First-principles data

HSE06 gives TeSe (I4/mmm, no. 139) a theoretical band gap of 0.00 eV. As measured, Se0.5Te0.5 (alloy, P3121) has an optical gap of 0.75 eV (approximate, nominal composition, optical absorption).